Simulation summary

Crystal; Symmetry; System; Method; Result
orthorhombic Sr2GeSe4; Ama2; at a temperature of 300 K; r2SCAN+rVV10; "wavenumber below which modes carry 50% of the heat in a polycrystal with 100 nm grains 43 cm^-1; wavenumber below which modes carry 90% of the heat in a polycrystal with 100 nm grains 144 cm^-1"
monoclinic Rb2(OH)Br; P21/m; Br antisite on the O site; r2SCAN+rVV10 with HSE06 band edges; "zero-phonon line for hole capture in charge state 0 3.25 eV; reorganisation energy λ for hole capture by a centre of charge 0 3.06 eV"